According to r2SCAN meta-GGA, ZnSiN2 [P3m1, #156] (+0.75% [11-20] uniaxial strain) has a lattice constant a of 3.044 Å, a lattice constant c of 5.215 Å, a density of 4.795 g/cm³, a mean distance to the nearest neighbour of 1.776 Å, a shortest distance from Si to its first shell of neighbours of 1.645 Å and a longest distance from Si to its first shell of neighbours of 1.645 Å.

At the r2SCAN+rVV10 with HSE06 band edges level, La substituting for Hg (La_Hg) in CuHg2AlSe4 (copper mercury aluminum selenide) [I-4, #82] (2c site at fractional coordinates (0, 0.5, 0.25), growth optimized for forming this defect) shows a formation energy with Fermi level in mid gap of 1.16 eV.

At the r2SCAN+rVV10 level, C5H4O2N4 [P-1, #2] shows a bulk over shear modulus of 1.87, a longitudinal sound speed of 4.45 km/s, a transverse sound speed of 2.49 km/s, a mean sound speed of 2.77 km/s, a Debye temperature of 394 K and a minimum lattice thermal conductivity of 1.2 W/(m K).

At the r2SCAN meta-GGA level, SrNiRhAs2 (strontium nickel rhodium arsenide) [P4/nmm, #129] shows a bulk modulus of 111 GPa.

At the r2SCAN+U level, CsMgMoF6 (cesium magnesium molybdenum fluoride) [Imma, #74] shows a magnetisation of 0.24 T.

At the HSE06 hybrid DFT level, Bi3InTa4O16 (bismuth indium tantalum oxide) [P1, #1] shows a magnetic moment of 0.00 μB/atom.

At the r2SCAN+rVV10 level, the (001) surface of ScZr2Co [Pnma] (8.5 Å film) (remark: doubtful: it includes the strain energy of another functional's geometry) shows a surface energy of 1.96 J/m2.

At the HSE06 hybrid DFT level, N substituting for Ge or Si at the PtSi(110)/Si0.5Ge0.5(111) interface (1.25×10¹⁴ cm⁻²) (remark: another sort of site lies lower; an idealized interface; the same calculation in r2SCAN failed its lab check) shows an energy relative to the main interface site (in place of Ge, in the interior of Si0.5Ge0.5) of 2.49 eV, an energy relative to the main interface site (in place of Ge, in the third atomic layer of Si0.5Ge0.5) of 1.77 eV, an energy relative to the main interface site (in place of Si, in the first atomic layer of PtSi) of 0.00 eV, an energy relative to the main interface site (as an interstitial, in the interface) of -1.03 eV and an energy relative to the main interface site (in place of Si, in the interior of PtSi) of 3.88 eV.

According to r2SCAN meta-GGA, Rb2Si4O9 [P6_3/m, #176] has a volume of 12.5 Å³/atom.

According to r2SCAN+rVV10, a-HfO2–Ta2O5 (69.3 mol% HfO2, 30.7 mol% Ta2O5) (remark: a learned potential made the glass) has a density of 8.671 g/cm³, a Young's modulus of 123.554 GPa, a mean coordination of the cations of 6.150, a mean bond length of 2.054 Å and a formation energy of -3.380 eV/atom.

At the r2SCAN meta-GGA level, Ba2SnO3 [P63] shows a formation energy of -2.34 eV/atom.

At the r2SCAN+rVV10 with HSE06 band edges level, F-43m ZnTe(111)B on P-3m1 SrZn2As2(0001) shows a valence offset (film less substrate) of -1.21 eV and a conduction offset (film less substrate) of -0.259 eV.